{"formula": "WTa₅", "sg": "P3̄m1, no. 164", "case": "external pressure of 16 GPa", "xc": "PBEsol", "lowest optical phonon at the zone centre (negative if imaginary) [cm⁻¹]": 113.9}
{"formula": "YAlPAs", "sg": "R3m", "xc": "MACE-MPA-0+D3(BJ) (machine-learned potential)", "lowest optical phonon at the zone centre (negative if imaginary) [cm⁻¹]": -27.87}
{"formula": "VMgCaI₆", "sg": "P312, no. 149", "xc": "HSE06+D3", "lowest optical phonon at the zone centre (negative if imaginary) [cm⁻¹]": 45.51}
{"formula": "NbTe2Br2", "sg": "P-1", "case": "+4.5% biaxial strain in the (001) plane", "xc": "PET-OMat-S+D3(BJ) (machine-learned potential)", "lowest optical phonon at the zone centre (negative if imaginary) [cm⁻¹]": 54.61}
{"formula": "TlScZnSSe₃", "sg": "P1, no. 1", "xc": "SevenNet-l3i5 (machine-learned potential)", "lowest optical phonon at the zone centre (negative if imaginary) [cm⁻¹]": 53.03}
{"formula": "CoRhFeSi", "sg": "F4̄3m, no. 216", "case": "[001] axis strained by +2%, remaining dimensions unchanged", "xc": "PBEsol", "lowest optical phonon at the zone centre (negative if imaginary) [cm⁻¹]": 110.7}
{"formula": "AlP", "sg": "P42/mnm", "case": "+1.5% biaxial strain in the (100) plane", "xc": "SG4", "lowest optical phonon at the zone centre (negative if imaginary) [cm⁻¹]": 48.98, "mean electronic relative permittivity": 8.369, "long-wavelength refractive index (mean over directions)": 2.893, "measured": "unstrained AlP (F-43m): electronic permittivity 7.56, refractive index 3.03 (near band-gap wavelength)"}
{"formula": "stannite SnCdAg₂S₄", "xc": "r2SCAN", "lowest optical phonon at the zone centre (negative if imaginary) [cm⁻¹]": 35.62}
{"formula": "MoW₂Si₂C₅", "sg": "P3m1, no. 156", "xc": "r2SCAN", "lowest optical phonon at the zone centre (negative if imaginary) [cm⁻¹]": 52.88}
{"formula": "ScNaS₂", "sg": "P3̄m1, no. 164", "xc": "vdW-DF-C09", "lowest optical phonon at the zone centre (negative if imaginary) [cm⁻¹]": 141.5}
{"formula": "BeCd2Zn2Se5", "sg": "Imm2", "xc": "PET-MAD-S 1.6 (machine-learned potential)", "lowest optical phonon at the zone centre (negative if imaginary) [cm⁻¹]": 37.83}
{"formula": "sulfurous anhydride (SO₂)", "sg": "C2/c, no. 15", "xc": "optPBE-vdW", "lowest optical phonon at the zone centre (negative if imaginary) [cm⁻¹]": -301.4}
{"formula": "CdRb₂F₂I₂", "sg": "I4/mmm, no. 139", "case": "(001) plane strained biaxially by -1.5%, remaining dimensions unchanged", "xc": "r2SCAN", "lowest optical phonon at the zone centre (negative if imaginary) [cm⁻¹]": 41.19, "mean electronic relative permittivity": 3.167, "long-wavelength refractive index (mean over directions)": 1.780, "birefringence (extraordinary less ordinary index)": 0.141}
{"formula": "Pd₅Ru", "sg": "P6̄2m, no. 189", "case": "uniaxial [112̄0] strain of -1.5%", "xc": "MACE-MPA-0 (machine-learned potential)", "lowest optical phonon at the zone centre (negative if imaginary) [cm⁻¹]": 72.81}
{"formula": "CdK₂F₆", "sg": "Fm3̄m, no. 225", "xc": "PBEsol", "lowest optical phonon at the zone centre (negative if imaginary) [cm⁻¹]": 16.64}
{"formula": "Al₈NiTi₂", "sg": "P4/mmm, no. 123", "xc": "HSE06", "lowest optical phonon at the zone centre (negative if imaginary) [cm⁻¹]": 133.2}